formula; symmetry; system; theory; remark; result
CuAlTeS; Cc; antisite tellurium on the sulfur sublattice (Te_S); DD-RSH-CAM; further charges may be stable; "(0/2−) CTL above the VBM 2.93 eV; (0/2−) CTL below the CBM 0.05 eV"
Li₅CoN₂Br; P4/mmm; -; r²SCAN; -; "m* of holes parallel to the (001) plane 2.5 mₑ; effective mass of holes in the c direction 5.3 mₑ"
Ba₂ZrTiO₆; P4mm; 1 + 1 superlattice; rigid-ion Morse (force field); doubtful; average volume per atom 14 Å^3/atom
Sc₂MnAl₃; R-3m; -; r²SCAN; -; "elastic modulus c11 190 GPa; elastic modulus c12 39.1 GPa; elastic modulus c13 39.7 GPa; elastic modulus c33 195 GPa; elastic modulus c44 75.1 GPa; elastic modulus c14 0.9 GPa"